Simulation summary

| formula | symmetry | system | theory | result |
|---|---|---|---|---|
| HgCd₅S₃Te₃ | Cm, no. 8 | (001) biaxial strain, ε = +0.8% | HSE06 | maximum first-shell Hg–neighbour separation r_max 2.786 Å; ε⊥ (normal to the (001) plane) -0.906 % |
| ScHg₂RbTe₄ | I222, no. 23 | - | HSE06 | maximum first-shell Hg–neighbour separation r_max 2.657 Å |